Calculated properties

Q: What does r2SCAN give for HfMo2 on ZnSe(001)?
A: The interface energy is 0.40 J/m².

Task: estimate the r2SCAN result for a film of PtGe on GaSb(110).
Answer: interface energy 0.48 J/m²

Task: estimate the r2SCAN result for a film of YPd3 on InP(001).
Answer: interface energy 0.11 J/m²

Q: What does r2SCAN give for ScAs on Ge(110)?
A: The interface energy is 0.83 J/m².

Q: What does r2SCAN give for ScSi on GaAs(001)?
A: The interface energy is 0.16 J/m².

Q: What does r2SCAN give for a film of NiSi2 on InAs(001)?
A: The interface energy is 0.99 J/m².

Q: What does r2SCAN give for a film of Sc3Si5 on Si(001), with Sb segregation?
A: The interface energy is 0.87 J/m².

Q: What does r2SCAN give for a film of Nb2Se on InGaAs2(110)?
A: The interface energy is 0.53 J/m².

Task: estimate the r2SCAN result for TiZn2 on InGaP2(001).
Answer: interface energy 0.15 J/m²

Task: estimate the r2SCAN result for a film of LaSi2 on c-BN(110).
Answer: interface energy 2.81 J/m²

Task: estimate the r2SCAN result for a film of ZrSi2 on Si(001), with In segregation.
Answer: interface energy 1.08 J/m²

Q: What does r2SCAN give for a film of W on InAs(001)?
A: The interface energy is 1.74 J/m².

Q: What does r2SCAN give for a film of Zr2Si on Si(001), with P segregation?
A: The interface energy is 0.44 J/m².

Q: What does r2SCAN give for a film of Mo on AlGaN2(000-1)?
A: The interface energy is 2.01 J/m².

Task: estimate the r2SCAN result for a film of MoSi2 on Si(111), with As segregation.
Answer: interface energy 1.57 J/m²

Q: What does r2SCAN give for a film of NbRh3 on c-BN(110)?
A: The interface energy is 3.81 J/m².